Simulation summary

## O₂SbY₂ in I4/mmm, #139
DFT (r2SCAN) results
plasma frequency: 4.77 eV
rms Fermi velocity: 11.6 ×10⁵ m/s
resistivity times mean free path: 25.0 ×10⁻¹⁶ Ω m²
lowest plasma frequency: 0.32 eV
highest plasma frequency: 5.84 eV
resistivity times mean free path along best axis: 16.7 ×10⁻¹⁶ Ω m²

## Al₂La in P6₃/mmc, #194
DFT (r2SCAN) results
plasma frequency: 3.58 eV
rms Fermi velocity: 3.82 ×10⁵ m/s
resistivity times mean free path: 16.1 ×10⁻¹⁶ Ω m²
lowest plasma frequency: 3.42 eV
highest plasma frequency: 3.88 eV
resistivity times mean free path along best axis: 14.3 ×10⁻¹⁶ Ω m²

## Ir6Zn5Ge in Cmmm
DFT (r2SCAN) results
plasma frequency: 6.76 eV
rms Fermi velocity: 9.11 ×10⁵ m/s
resistivity times mean free path: 10.0 ×10⁻¹⁶ Ω m²
lowest plasma frequency: 6.56 eV
highest plasma frequency: 6.91 eV
resistivity times mean free path along best axis: 9.64 ×10⁻¹⁶ Ω m²

## In6IrCl10 in P-1
r²SCAN+rVV10 results
plasma frequency: 1.05 eV
rms Fermi velocity: 2.88 ×10⁵ m/s
resistivity times mean free path: 128 ×10⁻¹⁶ Ω m²
lowest plasma frequency: 0.07 eV
highest plasma frequency: 1.81 eV
resistivity times mean free path along best axis: 43.2 ×10⁻¹⁶ Ω m²

## AgAl₆ in R3̄m, #166
DFT (r2SCAN) results
plasma frequency: 8.50 eV
rms Fermi velocity: 12.0 ×10⁵ m/s
resistivity times mean free path: 8.67 ×10⁻¹⁶ Ω m²
lowest plasma frequency: 7.88 eV
highest plasma frequency: 8.79 eV
resistivity times mean free path along best axis: 8.21 ×10⁻¹⁶ Ω m²

## Mo₅Nb₅Si₆ in Cm, #8
DFT (r2SCAN) results
plasma frequency: 2.48 eV
rms Fermi velocity: 2.49 ×10⁵ m/s
resistivity times mean free path: 21.9 ×10⁻¹⁶ Ω m²
lowest plasma frequency: 2.26 eV
highest plasma frequency: 2.86 eV
resistivity times mean free path along best axis: 17.0 ×10⁻¹⁶ Ω m²

## Ge₄Ir in Ccce, #68
DFT (r2SCAN) results
plasma frequency: 3.84 eV
rms Fermi velocity: 6.76 ×10⁵ m/s
resistivity times mean free path: 24.2 ×10⁻¹⁶ Ω m²
lowest plasma frequency: 2.61 eV
highest plasma frequency: 4.77 eV
resistivity times mean free path along best axis: 16.4 ×10⁻¹⁶ Ω m²

## CuIrRh₂ in P4/mmm, #123
DFT (r2SCAN) results
plasma frequency: 6.42 eV
rms Fermi velocity: 5.26 ×10⁵ m/s
resistivity times mean free path: 6.88 ×10⁻¹⁶ Ω m²
lowest plasma frequency: 5.55 eV
highest plasma frequency: 6.81 eV
resistivity times mean free path along best axis: 6.06 ×10⁻¹⁶ Ω m²

## B1 HoS
DFT (r2SCAN) results
plasma frequency: 7.22 eV
rms Fermi velocity: 9.82 ×10⁵ m/s
resistivity times mean free path: 9.75 ×10⁻¹⁶ Ω m²

## AlPd₄Zn in Pnma, #62
DFT (r2SCAN) results
plasma frequency: 5.62 eV
rms Fermi velocity: 7.05 ×10⁵ m/s
resistivity times mean free path: 11.4 ×10⁻¹⁶ Ω m²
lowest plasma frequency: 5.06 eV
highest plasma frequency: 6.55 eV
resistivity times mean free path along best axis: 7.61 ×10⁻¹⁶ Ω m²

## As₄Ni₄Sc₃ in Pm, #6
DFT (r2SCAN) results
plasma frequency: 2.61 eV
rms Fermi velocity: 2.58 ×10⁵ m/s
resistivity times mean free path: 19.7 ×10⁻¹⁶ Ω m²
lowest plasma frequency: 1.98 eV
highest plasma frequency: 3.39 eV
resistivity times mean free path along best axis: 11.3 ×10⁻¹⁶ Ω m²

## BaRh₄Sn₆ in I4̄2m, #121
DFT (r2SCAN) results
plasma frequency: 2.73 eV
rms Fermi velocity: 4.57 ×10⁵ m/s
resistivity times mean free path: 33.1 ×10⁻¹⁶ Ω m²
lowest plasma frequency: 1.75 eV
highest plasma frequency: 3.11 eV
resistivity times mean free path along best axis: 26.7 ×10⁻¹⁶ Ω m²

## Mg8Ga2Ge in C2/m
DFT (r2SCAN) results
plasma frequency: 4.45 eV
rms Fermi velocity: 7.61 ×10⁵ m/s
resistivity times mean free path: 20.1 ×10⁻¹⁶ Ω m²
lowest plasma frequency: 4.19 eV
highest plasma frequency: 4.83 eV
resistivity times mean free path along best axis: 17.7 ×10⁻¹⁶ Ω m²

## Co₃MnPt₄ in Pmma, #51
DFT (r2SCAN) results
plasma frequency: 4.80 eV
rms Fermi velocity: 4.76 ×10⁵ m/s
resistivity times mean free path: 12.1 ×10⁻¹⁶ Ω m²
lowest plasma frequency: 4.52 eV
highest plasma frequency: 5.22 eV
resistivity times mean free path along best axis: 9.96 ×10⁻¹⁶ Ω m²

## Al₃RuSc₃Sn₂ in P6̄2m, #189
DFT (r2SCAN) results
plasma frequency: 1.78 eV
rms Fermi velocity: 2.86 ×10⁵ m/s
resistivity times mean free path: 47.9 ×10⁻¹⁶ Ω m²
lowest plasma frequency: 1.78 eV
highest plasma frequency: 1.79 eV
resistivity times mean free path along best axis: 43.0 ×10⁻¹⁶ Ω m²

## CaGa₂Sr₂ in R3̄m, #166
DFT (r2SCAN) results
plasma frequency: 2.40 eV
rms Fermi velocity: 3.81 ×10⁵ m/s
resistivity times mean free path: 33.9 ×10⁻¹⁶ Ω m²
lowest plasma frequency: 1.95 eV
highest plasma frequency: 3.11 eV
resistivity times mean free path along best axis: 20.9 ×10⁻¹⁶ Ω m²